tetragonal Ni2Al [No. 139] was studied in PBEsol, where its unit-cell volume (Z = 2) equals 67.36 Å³. monoclinic Ca2ZnIn3 [No. 8] was studied in SevenNet-0 (machine-learned potential), where its unit-cell volume (Z = 2) equals 309.3 Å³. cubic Mn [No. 229] was studied in r2SCAN, where its unit-cell volume equals 29.84 Å³ and its number of atoms in the cell equals 2. Within r2SCAN, Sr2PdGa3 [Fmmm] is found to have a unit-cell volume of 1215 Å³, a number of formula units Z of 8 and a volume per atom of 25.31 Å³.